First-principles data

Calculations on pyrite titania with MACE-MPA-0 (machine-learned potential) yield a unit-cell volume of 117.7 Å³ and a number of atoms in the cell of 12.
With PET-OMat-S (machine-learned potential), we obtain for HfSi$_3$C$_2$Ge$_2$ (Amm2) a unit-cell volume (Z = 2) of 267.3 Å³.
With PET-OMAD-S (machine-learned potential), we obtain for Cd$_4$Se$_3$S (Cm) a cell volume V of 436.3 Å³ and a number of formula units Z of 2.
With SCAN, we obtain for L12 ZrRh$_3$ (Pm-3m) a unit-cell volume of 59.86 Å³ and a number of formula units Z of 1.
With GGA-PBEsol, we obtain for Zr2MnIr2NiAl2 (P-4m2) a unit-cell volume (Z = 1) of 118.0 Å³.
Calculations on Pb$_2$HfSnO$_6$ (C2/m) with vdW-DF-cx yield a unit cell volume (Z = 2) of 278.2 Å³.
Calculations on Gd$_2$B$_5$ (P2$_1$/c) with r²SCAN yield a unit cell volume (Z = 4) of 358.1 Å³.
With r²SCAN, we obtain for Ta$_3$WSi$_8$ (C2) a unit-cell volume of 350.3 Å³ and a number of atoms in the cell of 24.
Calculations on CaPdBi (Pnma) with r²SCAN yield a cell volume V (12 atoms) of 290.2 Å³.
With GGA-PBEsol, we obtain for SrInAl$_2$Sb (P3m1) a unit cell volume (Z = 1) of 137.7 Å³.
With GGA-PBEsol, we obtain for MgZrAu$_2$Si$_2$ (P-6m2) a unit cell volume (6 atoms) of 103.2 Å³.
With MACE-MPA-0 (machine-learned potential), we obtain for TiNbCu$_4$ (F-43m) a unit cell volume (24 atoms) of 334.3 Å³.
Calculations on CdGaSn$_2$ (P4/mmm) with optPBE-vdW yield a unit cell volume of 101.3 Å³, a number of formula units Z of 1 and a volume per atom of 25.33 Å³.
With r²SCAN, we obtain for Na$_3$Ca$_2$BiO$_6$ (Fddd) a cell volume (96 atoms) of 1277 Å³.
Calculations on Na2AgCl3 (C2/m) with LDA yield a cell volume (Z = 2) of 241.5 Å³ and a volume per atom of 20.13 Å³.
With PET-MAD-S 1.6 (machine-learned potential), we obtain for Au2Pb3 (P63/mmc) a conventional cell volume (Z = 2) of 273.6 Å³.